- SrCa2Te3 [P-3m1], Sb_Te center (next to 3 Ca and 3 Sr), 1 of 12 replaced: DFT (PBEsol) (remark: doubtful: the moment doesn't fit the electron count, so bands are partly filled on this k-mesh) calculated largest energy gap near the Fermi level 1.027 eV, calculated occupied-unoccupied gap 0.000 eV
- BaLa2Cu2O6 [I4/mmm]: r²SCAN+U max. atomic moment 0.58 Bohr magnetons, saturation magnetisation μ_0M_s 0.00 T, energy advantage of parallel spin alignment over the best alternative arrangement -171 meV per magnetic atom
- Bi2Cu5B4O14 [P-1]: r²SCAN+U shortest B–O bond length 1.36 Å, shortest Cu–O bond length 1.89 Å, shortest Bi–O bond length 2.15 Å
- Sr2BiH [P4/nmm]: r²SCAN+rVV10 average partial charge on strontium by Bader partitioning 1.38 e, average partial charge on bismuth by Bader partitioning -1.97 e, average partial charge on hydrogen by Bader partitioning -0.79 e
- MnZr4(PO4)6 [R-3]: r²SCAN+U rms thermal displacement of O atoms parallel to c at 298 K 0.111 Å, rms vibrational amplitude of oxygen in a direction perpendicular to c at 298 K 0.109 Å
- C51H33Cl3O4S4 [P1]: r²SCAN+D3(BJ) (remark: doubtful: the cell isn't fully relaxed) electron effective mass m* 5.72 mₑ
- monoclinic aluminum orthoniobate [C2/m], (001) biaxial strain, ε = -1%: HSE06+BSE lowest direct exciton binding energy 1.009 eV, first bright exciton energy EX 4.466 eV, refractive index at λ = 589 nm from the Bethe–Salpeter equation 2.078
- Zr2CoNi6 [C2/m]: r2SCAN meta-GGA Vzz(Zr) 4.18 ×10²¹ V/m², η of the EFG at Zr 0.06, absolute value of eQV_zz/h at the zirconium nucleus 17.8 MHz, Zr NQR frequency ν_NQR (highest line) 5.34 MHz, Vzz(Co) 0.52 ×10²¹ V/m², η of the EFG at Co 0.32
- Ag4CdSi2S7 [Cc], conduction electrons: HSE06 with spin–orbit coupling Seebeck coefficient at 300 K and a carrier concentration of 1e+18 cm⁻³ -312 μV/K, Seebeck coefficient at 300 K and a carrier concentration of 1e+19 cm⁻³ -135 μV/K, Seebeck coefficient at 300 K and a carrier concentration of 1e+20 cm⁻³ -36 μV/K
- NaAg2 [Fd-3m], (111) surface plane, terminated by Na over 3 Ag: r2SCAN meta-GGA work function 2.43 eV
- ScInAl2N4 [P2/m]: DFT-LDA enthalpy of formation -1.31 eV/atom
- SrCe2O4 [Pnma]: r2SCAN meta-GGA modulus of rigidity (G) 48 GPa, E 121 GPa